First-principles data

Calculations on Ba<sub>2</sub>SrTi<sub>3</sub>O<sub>9</sub> (P6<sub>3</sub>/mmc) with r²SCAN yield a calculated direct band gap of 2.22 eV.